* Ba₃Al₂Ge₂ (Immm): SevenNet-0 (machine-learned potential) unit-cell volume 456.5 Å³, number of atoms in the cell 14